{"formula": "InCrVF6", "sg": "P312, no. 149", "xc": "r2SCAN+U", "field gradient Vzz (F) [×10²¹ V/m²]": 6.78, "field gradient's asymmetry (F)": 0.99}
{"formula": "GeSe (001)/SrH2 (100)", "xc": "r2SCAN+rVV10", "work of separation [J/m²]": 0.45, "shortest distance across [Å]": 1.66, "interface dipole [eV]": 0.69}
{"formula": "K4Br2ClF", "sg": "Imma, no. 74", "xc": "r2SCAN+rVV10 shifted to the HSE06 gap", "refractive index at long wavelengths": 1.57, "electronic permittivity": 2.46, "refractive index at 589 nm": 1.59, "birefringence at long wavelengths": 0.007, "birefringence at 589 nm": 0.008, "Abbe number": 45}
{"formula": "cubic MgTi2O4", "xc": "DFT-PBEsol", "density of states within about 0.4 eV of the Fermi level [states/eV per atom]": 0.567, "spin polarisation near the Fermi level [%]": 6.16, "largest spin moment on one atom [μB]": 0.099}